We ran DFT-r2SCAN on BeGeN$_{2}$ (Pca2$_{1}$, #29) and found that its net moment is 0.00 μB/formula unit.
When CaGaTeBr$_{3}$ (P3m1, #156) is calculated with r2SCAN+D3, the net moment per formula unit is 0.00 μB.
We ran r2SCAN+U on the potassium sodium neptunium bromide KNaNpBr$_{6}$ (P$\bar{3}$1c, #163) and found that its magnetic moment per formula unit is 3.00 μB.
When the Mn-Fe compound Mn$_{3}$Fe$_{2}$ (R$\bar{3}$m, #166) is calculated with DFT-r2SCAN (remark: the magnetic order is undecided), the magnetic moment is 0.00 μB/formula unit.
We ran DFT-r2SCAN on Mg$_{2}$NbO$_{2}$F$_{3}$ (Pm, #6) and found that its total spin moment is 0.00 μB/formula unit.
When YCoSn (P-62m) is calculated with r2SCAN+rVV10, the total spin moment is 0.00 μB/formula unit.
We ran DFT-r2SCAN on Gd2Mn2O5S2 (I4/mmm) and found that its magnetic moment is 0.00 μB/formula unit.
When EuRh$_{4}$SbAs$_{2}$ (P4/mmm, #123) is calculated with DFT-r2SCAN, the net moment is 0.00 μB/formula unit.
We ran DFT-r2SCAN on Bi$_{3}$CuGe$_{6}$O$_{18}$ (P1, #1) and found that its net moment per formula unit is 2.00 μB.
We ran r2SCAN+U on Mg6CoMnO8 (P4/mmm) and found that its total spin moment is 0.00 μB per formula unit.
We ran DFT-PBE on the barium manganese arsenide BaMnAs (P2$_{1}$2$_{1}$2$_{1}$, #19) and found that its magnetic moment per formula unit is 0.00 μB.
We ran r2SCAN+rVV10 on Bi$_{2}$ThO$_{3}$S$_{2}$ (P4/nmm, #129) and found that its magnetic moment is 0.00 μB/formula unit.
When CuMgSi2O6 (C2/c) is calculated with r2SCAN+U, the magnetic moment per formula unit is 0.00 μB.
We ran DFT-PBEsol on the tantalum ruthenium oxide TaRuO$_{4}$ (P2$_{1}$/c, #14) (remark: another spin order may be lower) and found that its total magnetic moment per formula unit is 0.60 μB.
When the barium telluride BaTe$_{3}$ (P$\bar{4}$2$_{1}$m, #113) is calculated with DFT-HSE06, the total spin moment per formula unit is 0.00 μB.
We ran r2SCAN+U on the cesium iron oxide CsFe$_{2}$O$_{4}$ (Cm, #8) and found that its net magnetisation is 0.00 μB per formula unit.
When the Ni-Pt-Ga compound NiPt$_{5}$Ga$_{2}$ (I4/mmm, #139) is calculated with DFT-r2SCAN, the magnetic moment is 1.26 μB per formula unit.
We ran DFT-r2SCAN on alpha-Ga$_{2}$O$_{3}$ (R$\bar{3}$c, #167) and found that its total magnetic moment per formula unit is 0.00 μB.
We ran optB86b-vdW on the lanthanum manganese iron oxide La$_{2}$MnFeO$_{6}$ (R$\bar{3}$, #148) and found that its total magnetic moment per formula unit is 7.0 μB.
When Y27SiN26 (Fm-3m) is calculated with r2SCANh (remark: the magnetic order is undecided), the net magnetic moment is 0.63 μB/formula unit.
We ran DFT-r2SCAN on PbCl2-type ZrSb$_{2}$ and found that its total magnetic moment is 0.00 μB/formula unit.
We ran r2SCAN+U on the vanadium oxide VO$_{2}$ (P4/nmm, #129) and found that its net magnetisation is 0.00 μB per formula unit.
We ran DFT-r2SCAN on NaOs3O9 (P4/mmm) and found that its magnetic moment per formula unit is 0.00 μB.
We ran r2SCAN+rVV10 on the iron nickel antimonide Fe$_{3}$Ni$_{3}$Sb$_{4}$ (P4/mmm, #123) (remark: the magnetic order is undecided) and found that its total magnetic moment per formula unit is 7.94 μ_B.
We ran r2SCAN+U on rhombohedral Ce1 Ga1 Mn2 O6 (#146) and found that its total magnetic moment per formula unit is 9.0 μB.
When HfNiBC (P4/nmm, #129) is calculated with DFT-r2SCAN, the total spin moment is 0.00 μB per formula unit.
When Rb2Zn3ScF12 (R-3m) is calculated with DFT-r2SCAN, the net moment per formula unit is 0.00 μB.
When the calcium iridium nitride CaIrN (P4/mmm, #123) is calculated with r2SCAN+rVV10, the magnetic moment per formula unit is 0.00 μB.
When the Mg-Zr-Sn compound MgZr$_{6}$Sn (P$\bar{6}$m2, #187) is calculated with DFT-PBEsol, the net moment per formula unit is 0.00 μB.
We ran r2SCAN+U on the nickel manganese scandium oxide NiMnSc$_{2}$O$_{6}$ (R3, #146) and found that its magnetic moment is 1.0 μB/formula unit.
When the calcium indium oxide Ca$_{4}$In$_{2}$O (I4$_{1}$/amd, #141) is calculated with DFT-r2SCAN, the net moment per formula unit is 0.00 μB.
When the rubidium magnesium fluoride Rb$_{3}$MgF$_{6}$ (I4/m, #87) is calculated with DFT-r2SCAN, the magnetic moment is 1.0 μB per formula unit.